Rb3CmSb2O6 (space group P-3m1); DFT (r2SCAN); average electron effective mass: 0.91 m_e
potassium sodalite (Al$_{3}$K$_{4}$Si$_{3}$O$_{12}$Cl); DFT (r2SCAN); average electron effective mass: 0.53 m_e
MgCuRbF$_{6}$ (space group Imma, No. 74); DFT (r2SCAN); average electron effective mass: 5.80 m_e
C4Cl6 (space group C2/m); rVV10 (remark: doubtful); average electron effective mass: 1.50 m_e
CrRbP$_{2}$Se$_{5}$S$_{2}$ (space group C2, No. 5); r2SCAN+rVV10; average electron effective mass: 6.10 m_e
La2SSeH2 (space group P-3m1); WC; average electron effective mass: 0.41 m_e
BeFeSi (space group Fdd2, No. 43); DFT (r2SCAN); average electron effective mass: 2.70 m_e
Cd2HgZnS4 (space group Pm), -1.5% biaxial strain in the (001) plane; DFT (PBEsol); average electron effective mass: 0.10 m_e
ZrTl$_{2}$I$_{4}$Br$_{2}$ (space group C2/m, No. 12); r2SCAN+rVV10; average electron effective mass: 1.20 m_e
Cl₅KMgZn (space group C2/c, #15); r2SCAN+rVV10; average electron effective mass: 0.43 m_e
PbSi$_{5}$C$_{6}$ (space group P-4m2, No. 115); TASK; average electron effective mass: 0.32 m_e
LiYSe$_{2}$ (space group P-3m1, No. 164); DFT (PBEsol); average electron effective mass: 0.50 m_e
TlCdCl3 (space group Pnma); r2SCAN+rVV10; average electron effective mass: 0.69 m_e
CdSr$_{2}$H$_{6}$ (space group P-3m1, No. 164); DFT (PBEsol); average electron effective mass: 0.34 m_e
ThSe$_{2}$Cl$_{2}$ (space group C2/m, No. 12); optB86b-vdW; average electron effective mass: 0.45 m_e
Al$_{2}$SeSCl$_{2}$ (space group Pm, No. 6), ε_[010] = +2.4%, uniaxial; r2SCAN+D4 (remark: doubtful); average electron effective mass: 0.42 m_e